Simulation summary

We ran HSE06 on H_i in wolframite-type ScTaO4 [P2/c] (remark: further charges may be stable) and found that its transition level above valence band (+1/-1) is 4.80 eV and its transition level below conduction band (+1/-1) is 1.02 eV.
We ran r2SCAN+rVV10 on LaFeB [P4/nmm] and found that its mean Bader charge (La) is 0.98 e, its mean Bader charge (Fe) is 0.19 e and its mean Bader charge (B) is -1.17 e.